First-principles data

| formula | symmetry | functional | remark | net magnetic moment [μB/formula unit] |
|---|---|---|---|---|
| RbLu(CO3)2 | P2_1/m, No. 11 | PBE0 | - | 0.00 |
| VSb6O12 | R-3, No. 148 | r²SCAN | - | 0.00 |
| MgZn2Be2Te5 | Pna2_1, No. 33 | r²SCAN+rVV10 | - | 0.00 |
| Ho3GaTe2 | Immm | r²SCAN+rVV10 | 4f moments left out | 0.00 |
| MgBeSiC2 | P3m1, No. 156 | r²SCAN | - | 0.00 |
| NaBP2O7 | Cmce, No. 64 | r²SCAN+rVV10 | - | 0.00 |
| CaRu2O5 | P42/mnm | r²SCAN | - | 0.00 |
| FeNiF4 | Cmmm, No. 65 | r²SCAN | - | 2.01 |
| Ca4LaZn5 | P4/mmm | r²SCAN | - | 0.24 |
| Y2RuZn3 | P6_3/mmc, No. 194 | r²SCAN | - | 0.00 |
| Ni6SbTe2 | I4mm | r²SCAN | the magnetic order is undecided | 0.00 |
| Sc17Co8Ga7 | Fm-3m, No. 225 | r²SCAN | - | 0.00 |
| MgMnTe2 | P3m1 | LDA | other calculations of this phase find no net moment | 4.98 |
| GaZr4N3 | P6_3/mmc, No. 194 | r²SCAN+rVV10 | - | 0.00 |
| antiperovskite Mn3ZnC | Pm-3m, No. 221 | r²SCAN | - | 9.27 |
| CsSb(CO3)F2 | P-1, No. 2 | r²SCAN | - | 0.00 |